According to HSE06, a random alloy of Ba0.892Ca0.108O (Fm-3m) has a theoretical band gap including spin-orbit coupling of 3.42 eV and a theoretical bandgap bowing coefficient b of 1.32 eV.
At the r2SCAN level, Ti2RhPtGa2 (P-6m2, no. 187) shows a theoretical band gap including spin-orbit coupling of 0.00 eV.
According to r2SCAN, RhIr5 (Cmmm, no. 65) has a theoretical band gap including spin-orbit coupling of 0.00 eV.
According to r²SCAN+rVV10, BaLaTe2 (R-3m, no. 166) has a theoretical band gap including spin-orbit coupling of 0.00 eV.
At the r2SCAN level, Ca2Pt8P (Amm2, no. 38) shows a theoretical band gap including spin-orbit coupling of 0.00 eV.
At the HSE06 level, BaBi2As2 (R-3m) shows a theoretical band gap including spin-orbit coupling of 0.00 eV.
At the HSE06 level, AgTeSe4 (P2/c, no. 13) shows a theoretical band gap including spin-orbit coupling of 0.00 eV.
According to r2SCAN, YTaPd6 (P4/mmm) has a theoretical band gap including spin-orbit coupling of 0.00 eV.